DFT results

Task: estimate the DFT (r2SCAN) result for Y3SnN4 [Pm-3m].
Answer: net magnetic moment 0.00 μB/formula unit